## Li2BaGe (Pmmn, #59)
HSE06 with spin-orbit coupling results
energy gap Eg from HSE06 with spin-orbit interaction: 0.00 eV
signed inversion gap at the HSE06 level (positive if normal, negative if inverted): 0.63 eV
topologically nontrivial band gap calculated with HSE06: 0.00 eV

## KHgBi (P63/mmc, #194)
HSE06 with spin-orbit coupling results
energy gap Eg from HSE06 with spin-orbit interaction: 0.73 eV
topologically nontrivial band gap calculated with HSE06: 0.73 eV